Calculated properties

| formula | space group | theory | result |
|---|---|---|---|
| Ti2MoWCN | Imm2 | optB88-vdW | conventional cell volume 152.0 Å³; number of atoms in the cell 12; volume per atom 12.67 Å³ |
| Mn2Fe3Ge | I41/amd | r²SCAN | cell volume V 303.8 Å³; number of formula units Z 4 |
| ThBi2 | P4/nmm | r²SCAN | unit-cell volume (6 atoms) 193.4 Å³ |
| C4H4N6Te5 | P2_1/c | HSE06+D3 | unit cell volume 1497 Å³; number of atoms in the cell 76 |
| KYO2 (potassium yttrium oxide) | P6_3/mmc | PBE0 | volume of the conventional unit cell (Z = 2) 128.1 Å³ |
| SnGeSi4O12 | C2 | PBE | cell volume 512.2 Å³; number of atoms in the cell 36 |
| AlIn3N4 (aluminum indium nitride) | P-43m | PET-OMat-S+D3(BJ) (machine-learned potential) | cell volume V 113.8 Å³; number of atoms in the cell 8 |
| intermetallic Mn3CuAu | I4mm | r²SCAN | cell volume 146.8 Å³; number of atoms in the cell 10; volume per atom 14.68 Å³ |